DFT results

## rhombohedral RbVF6 (space group #148)
r2SCAN, harmonic, at constant volume results
harmonic heat capacity at 298 K by r2SCAN: 163.2 J/(mol K)

## trigonal Ba3Ga2Ge4 (space group #157)
r2SCAN, harmonic, at constant volume results
harmonic heat capacity at 298 K by r2SCAN: 217.8 J/(mol K)

## NiAs-type TiS
r2SCAN, harmonic, at constant volume results
harmonic heat capacity at 298 K by r2SCAN: 43.4 J/(mol K)
observed: heat capacity 11.495 cal/(mol K) (298 K)

## VCoGa2 (space group Pnma)
r2SCAN, harmonic, at constant volume results
harmonic heat capacity at 298 K by r2SCAN: 92.8 J/(mol K)

## orthorhombic KVO3 (space group #57)
r2SCAN, harmonic, at constant volume results
harmonic heat capacity at 298 K by r2SCAN: 95.5 J/(mol K)

## hexagonal Hf12TlPbGe4C6 (space group #174)
r2SCAN, harmonic, at constant volume results
harmonic heat capacity at 298 K by r2SCAN: 514 J/(mol K)

## L12 CoNi3
r2SCAN, harmonic, at constant volume results
harmonic heat capacity at 298 K by r2SCAN: 91.6 J/(mol K)

## monoclinic LiLu2AgMg8S12 (space group #5), element: Ag
r2SCAN, harmonic, at constant volume results
harmonic heat capacity at 298 K by r2SCAN: 545 J/(mol K)

## tetragonal CuGa3As2Te2 (space group #115)
r2SCAN+rVV10, harmonic, at constant volume results
harmonic heat capacity at 298 K by r2SCAN: 188.8 J/(mol K)

## orthorhombic Ca2Pt8Si (space group #38)
r2SCAN, harmonic, at constant volume results
harmonic heat capacity at 298 K by r2SCAN: 261 J/(mol K)

## trigonal Li4Cu3Ge2C6 (space group #150)
r2SCAN, harmonic, at constant volume results
harmonic heat capacity at 298 K by r2SCAN: 256 J/(mol K)

## rhombohedral CaCN2 (space group #166)
r2SCAN, harmonic, at constant volume results
harmonic heat capacity at 298 K by r2SCAN: 67.6 J/(mol K)
observed: heat capacity 83.2 J/(mol K) (F5_1, 298 K)